First-principles data

Compound; Symmetry; Theory; Result
La2AlGaO6; R-3; vdW-DF3-opt2; "unit cell volume (hexagonal axes) 342.9 Å³; number of atoms in the cell 30"
LiCdBr3; C2/m; r²SCAN+D3(BJ); "unit cell volume 580.0 Å³; number of formula units Z 4"
CdScPS; R3m; SCAN; cell volume (hexagonal axes, Z = 3) 304.8 Å³
Na2CdSnS4; I-42m; PET-OMat-S (machine-learned potential); "unit-cell volume 371.2 Å³; number of formula units Z 2"
ordered In0.5Ga0.5N; P3m1; DFT (PBE); "conventional cell volume 111.2 Å³; number of atoms in the cell 8"
Pt2ZnAu; C2/c; r²SCAN+SOC; volume of the conventional unit cell (Z = 4) 245.9 Å³
HgAl4Sb4Te; Cm; DFT (PBEsol); "unit cell volume (Z = 2) 604.7 Å³; volume per atom 30.24 Å³"
Y2ZnGeO6; Pna2_1; DFT (r2SCAN); "volume of the conventional unit cell 510.0 Å³; number of atoms in the cell 40; volume per atom 12.75 Å³"
SnSi2Ge3; Imm2; SevenNet-l3i5 (machine-learned potential); unit cell volume (12 atoms) 288.1 Å³
Rb2AgPS4; P-1; DFT (PBEsol); unit cell volume (16 atoms) 426.1 Å³
CsLiHfF6; P312; DFT (PBEsol); unit cell volume (9 atoms) 166.3 Å³
zinc-blende aluminum phosphide; -; DFT (PBEsol); "conventional cell volume (8 atoms) 164.3 Å³; volume per atom 20.53 Å³"
Y2TaNbPb2; P-4m2; SCAN; unit cell volume (6 atoms) 145.1 Å³
Ca2CuO2Cl2; I4/mmm; DFT-LDA; "volume of the conventional unit cell 210.0 Å³; number of atoms in the cell 14"
CaAu4Sb; F-43m; DFT (r2SCAN); "volume of the unit cell 501.1 Å³; number of atoms in the cell 24"
KB2BiO6; R-3; DFT (r2SCAN); "volume of the unit cell (hexagonal axes) 404.4 Å³; number of formula units Z 3; volume per atom 13.48 Å³"
SbGa3N3As; P3m1; hybrid DFT (HSE06); conventional cell volume (Z = 1) 134.1 Å³
MgLa3Ce3Sn; P-4m2; DFT (PBEsol); "unit cell volume (Z = 1) 226.9 Å³; volume per atom 28.36 Å³"
zinc-blende indium phosphide; F-43m; WC; "unit-cell volume 203.2 Å³; number of formula units Z 4"
Rb2LiYBr6 elpasolite; Fm-3m; DFT (PBEsol); cell volume (40 atoms) 1271 Å³
AgCu2AsO4; P-42_1c; r²SCAN+rVV10; "unit-cell volume 204.2 Å³; number of atoms in the cell 16; volume per atom 12.76 Å³"
Y3Ni2RhSb3; Pnma; DFT (r2SCAN); "unit-cell volume 737.3 Å³; number of atoms in the cell 36; volume per atom 20.48 Å³"
PtTe; R-3m; OFR2; "unit cell volume (hexagonal axes) 274.3 Å³; number of formula units Z 6; volume per atom 22.86 Å³"
LiSrCa4BiS2F10; I4mm; r²SCAN+rVV10; "cell volume V 578.0 Å³; number of formula units Z 2"